Computed values

Task: estimate the r²SCAN result for lithium tetrahydridoberyllate (Pmn21) (without spin polarization).
Answer: formation enthalpy -0.35 eV/atom

Task: estimate the r²SCAN result for CuInGeSe4 (I-4).
Answer: formation enthalpy -0.46 eV/atom

Task: estimate the r2SCAN+rVV10 result for the gadolinium indium telluride GdIn4Te5 (I4/m).
Answer: formation enthalpy -0.65 eV/atom

Task: estimate the r²SCAN result for the barium neptunium hafnium oxide Ba3Np2Hf2O13 (I4/mmm).
Answer: formation enthalpy -3.33 eV/atom

Q: What does r²SCAN give for Ba2MgAl3 intermetallic (R-3m)?
A: The formation enthalpy is -0.19 eV/atom.

Q: What does r²SCAN give for the magnesium zinc titanium oxide MgZnTi2O6 (R3)?
A: The formation enthalpy is -2.95 eV/atom.

Task: estimate the r²SCAN result for ZrCu2 intermetallic (P6/mmm).
Answer: formation enthalpy -0.16 eV/atom

Task: estimate the r2SCAN+rVV10 result for W2Te3Se (P-1).
Answer: formation enthalpy -0.23 eV/atom